First-principles data

Q: What does OFR2 give for InAlGa2As2P2 (space group Pm)?
A: The excess enthalpy over a mechanical mixture of Pmm2 InGa₃As₂P₂ and Pmm2 InAl₃As₂P₂ is 0.360 meV/atom.